Ag2Ga2Se3S [C2], Mg on Ga's site / a hydrogen-like model (on r2SCAN's band mass) (remark: a hydrogen-like estimate) / acceptor energy level EA measured from the top of the valence band 0.06 eV / ionisation energy of the defect's deepest level with respect to the closer band edge 0.06 eV
tetragonal Ba8Pd5Au [I-4] / DFT-r2SCAN / elastic modulus c16 0.1 GPa
orthorhombic (NH4)2VOF4 [Pna21] / r2SCAN+U+rVV10 / average Bader charge of N -1.17 e / average Bader charge of H 0.51 e / average Bader charge of V 2.25 e / average Bader charge of O -0.92 e / average Bader charge of F -0.76 e
CoMnP4O12 [C2/c] / r2SCAN+U / shear modulus 32.9 GPa / Young's modulus (Y) 83.9 GPa / Poisson ratio (ν) 0.27 / crystal density 3.24 g/cm³ / K 59.7 GPa / Ranganathan–Ostoja-Starzewski anisotropy index 0.90
Eu3Ga5 [Cmcm] / DFT-r2SCAN / average interband ε₂ between 800 and 2500 nm 30
monoclinic AgPd2AuO4 [P2/m] / DFT-r2SCAN / ε1 at 633 nm 4.2 / imaginary part of the dielectric constant at a wavelength of 633 nm 15
orthorhombic Ca2RhNiZn [Imm2] / HISS / θD^el 305.8 K
orthorhombic AlV6S12 [Imm2] / DFT-r2SCAN / atomic volume 18.2 Å^3/atom
tetragonal LaRhNP [P4/nmm], (100) slab, 3.9 Å slab / DFT-r2SCAN / theoretical band gap 0.20 eV
cuprite Cu2O(110) on a cubic PbSe(110) substrate / r2SCAN+rVV10 / shortest interatomic distance across the interface 2.24 Å
monoclinic Zn2HgGe3As6 [C2] / WC / atomic volume 24.0 Å^3/atom
rhombohedral Na3Ag3W2O6F6 [R-3], S(F) defect / DD-RSH-CAM (remark: further charges may be stable) / trap level Et − Ev (0/−) 2.72 eV / trap depth Ec − Et (0/−) 3.39 eV
MgVO2 [R-3m], (10-14) surface / DFT-r2SCAN / E_surf 1.27 J/m2
tetragonal TaRhPd [I4mm] / DFT-r2SCAN / density of states at the Fermi level 0.53 per eV per atom
MnPd5Al [P4/mmm] / DFT-r2SCAN / NN Pd–Al separation 2.48 Å / NN Mn–Pd separation 2.76 Å / nearest-neighbour spacing d(Pd–Pd) 2.76 Å
hexagonal Mg2TiZn6 [P6/mmm] / DFT-r2SCAN / heat of formation -0.15 eV atom⁻¹
rhombohedral LaRu3Si7 [R-3c] / DFT-r2SCAN / CIE L* 73 / CIELAB red-green coordinate a* 0.00 / b* value -1 / CIE 1976 a,b chroma 1
MoPd2 [Immm] / DFT-r2SCAN / shear modulus 105 GPa / Young's modulus (Y) 275 GPa
rhombohedral AlTa3(PO4)6 [R3], hole carriers / HSE06 + SOC (remark: The holes are so heavy that they may hop rather than move in bands, which the calculation assumes) / maximum power factor divided by relaxation time at 300 K 5.2 ×10¹⁰ W/(m K² s) / maximum power factor divided by relaxation time at 600 K 6.2 ×10¹⁰ W/(m K² s) / maximum power factor divided by relaxation time at 900 K 5.6 ×10¹⁰ W/(m K² s)
monoclinic Ni5Pd5Pt2 [C2/m] / DFT-r2SCAN / nearest-neighbour spacing d(Ni–Ni) 2.58 Å / NN Ni–Pd separation 2.60 Å / NN Ni–Pt separation 2.60 Å
cubic TiW3Fe4 [Im-3m] / DFT-r2SCAN / crystal density 12.58 g/cm³ / energy above the convex hull of competing phases 225 meV atom⁻¹ / cohesive energy of the solid 5.76 eV atom⁻¹ / density of states at the Fermi level 1.09 per eV per atom
tetragonal CaAg5F8 [I-4] / DFT-r2SCAN / E_hull 20 meV atom⁻¹ / cohesive energy of the solid 3.52 eV atom⁻¹ / crystal density 6.42 g/cm³
tetragonal HfPdPtZn [I-4m2] / DFT-r2SCAN / quadrupole asymmetry parameter for hafnium 0.00 / Vzz(Pd) -2.20 ×10²¹ V/m² / quadrupole asymmetry parameter for palladium 0.00
Ti2CdSb3 [P-4m2] / DFT-r2SCAN / heat of formation -0.28 eV atom⁻¹
tetragonal FeOsO4 [I41md], 600 K / r2SCAN+U / a-axis lattice thermal conductivity 7.4 W/mK / b-axis lattice thermal conductivity 7.4 W/mK / lattice part of the thermal conductivity along c 7.5 W/mK
rhombohedral LaFeCo2 [R-3m] / DFT-r2SCAN / per-atom electron population of the occupied La(5d) states 2.3 / occupied La 5d band center relative to the Fermi level -2.01 eV / per-atom electron population of the occupied La(4f) states 0.2 / occupied La 4f band center relative to the Fermi level -1.50 eV / per-atom electron population of the occupied Fe(3d) states 6.7 / occupied Fe 3d band center relative to the Fermi level -2.26 eV
monoclinic Ba3Ca2Si2N6 [C2/c], H(i) defect, under the most favorable growth conditions for the defect / r2SCAN with HSE06 band edges (remark: further charges may be stable) / defect formation energy ΔHD,q (q = +1, EF = EV) -0.57 eV / defect formation energy ΔHD,q (q = -1, EF = EV) 2.39 eV
hexagonal Rb2AgCuTe2 [P-6m2] / DFT-r2SCAN / directionally averaged hole effective mass (harmonic mean) 0.192 m_e
monoclinic NaZnZr2F11 [C2/m], hole carriers / r2SCAN + SOC / absolute Seebeck coefficient S(T = 300 K) at doping level N = 1e+18 cm⁻³ 736 uV/K / absolute Seebeck coefficient S(T = 300 K) at doping level N = 1e+19 cm⁻³ 538 uV/K / absolute Seebeck coefficient S(T = 300 K) at doping level N = 1e+20 cm⁻³ 339 uV/K / absolute Seebeck coefficient S(T = 300 K) at doping level N = 1e+21 cm⁻³ 139 uV/K
Ga5TiO4 [P-1] / DFT-r2SCAN / atomic volume 15.1 Å^3/atom
monoclinic ScZr4Zn [C2/c] / DFT-r2SCAN / Sc 3d contribution to N(EF) in states per eV per Sc atom 0.82 / Zr 4d contribution to N(EF) in states per eV per Zr atom 1.02 / Zn 3d contribution to N(EF) in states per eV per Zn atom 0.020
cubic Rh2CuGa [Fm-3m], cell parameters taken from Rh2CuSn / DFT (LDA) / average DOS within approximately ±0.2 eV of the Fermi level 1.105 states/eV per atom / average Fermi velocity 3.191 10⁵ m/s